First-principles data

PET-OMat-S+D3(BJ) (machine-learned potential) gives wurtzite cadmium sulfide a conventional cell volume (4 atoms) of 100.9 Å³.
PET-OMat-S (machine-learned potential) predicts that K2PbSSe (P21/m) has a unit cell volume of 378.8 Å³ and a number of atoms in the cell of 10.
DFT-r2SCAN gives Al2MgSiN4 (I-42m) a unit cell volume of 167.8 Å³, a number of atoms in the cell of 16 and a volume per atom of 10.49 Å³.
DFT-PBE predicts that MgSn2F6 (C2/c) has a unit cell volume (36 atoms) of 775.4 Å³.
PBE+D3(BJ) predicts that Sn2SeS3 (P-3m1) has a cell volume of 280.2 Å³, a number of formula units Z of 2 and a volume per atom of 23.35 Å³.
DFT-r2SCAN predicts that cobalt monogermanide (P-62m) has a volume of the conventional unit cell of 81.00 Å³ and a number of formula units Z of 3.
DFT-r2SCAN predicts that RuZr4N4 (I4/m) has a unit cell volume (Z = 2) of 230.5 Å³.
DFT-r2SCAN gives AuLaTe2 (Pc) a cell volume (8 atoms) of 303.7 Å³ and a volume per atom of 37.96 Å³.
DFT-r2SCAN predicts that ZnRu2Nb (Fm-3m) has a cell volume V (Z = 4) of 232.6 Å³.
r²SCAN+U predicts that V5Ti3Li4O16 (P1) has a cell volume V of 282.5 Å³, a number of formula units Z of 1 and a volume per atom of 10.09 Å³.
DFT-PBEsol gives In2Au (P-3m1) a unit cell volume (3 atoms) of 67.78 Å³.
DFT-HSE06 gives SnZnMn (P4/nmm) (remark: not the ground state) a unit cell volume (6 atoms) of 117.5 Å³.
PET-OMat-S (machine-learned potential) predicts that Co2Pd (Immm) has a unit cell volume of 75.15 Å³ and a number of formula units Z of 2.
DFT-r2SCAN predicts that AlIn4As3Sb2 (Imm2) has a cell volume (20 atoms) of 597.1 Å³ and a volume per atom of 29.86 Å³.
DFT-r2SCAN predicts that Mg4SSe3 (Pmm2) has a conventional cell volume of 202.7 Å³ and a number of formula units Z of 1.
DFT-PBEsol gives Sn2Mg4S3Te3 (P3m1) a unit cell volume (12 atoms) of 280.9 Å³ and a volume per atom of 23.41 Å³.
r²SCAN+rVV10 gives PbCaTe2 (P4/mmm) a volume of the unit cell (Z = 1) of 133.0 Å³.
DFT-r2SCAN predicts that AlCr2 (I4/mmm) has a volume of the conventional unit cell of 80.22 Å³, a number of formula units Z of 2 and a volume per atom of 13.37 Å³.
MACE-MPA-0 (machine-learned potential) predicts that YNaC2O6 (C2) has a unit cell volume (Z = 2) of 250.1 Å³.
PET-OMAD-S (machine-learned potential) predicts that GaRbAsH (P6_3mc) has a unit cell volume of 180.5 Å³ and a number of formula units Z of 2.
DFT-r2SCAN predicts that lithium orthoplumbate (C2) has a cell volume (Z = 2) of 199.1 Å³.
r²SCAN+D3(BJ) gives V3S2Se3Te (Cm) a cell volume (18 atoms) of 365.3 Å³.
DFT-PBEsol gives AgHfSc (P2_1/m) a unit cell volume (6 atoms) of 119.9 Å³.
MACE-MPA-0 (machine-learned potential) gives Al6InP7 (R3m) a conventional cell volume (hexagonal axes) of 901.3 Å³ and a number of formula units Z of 3.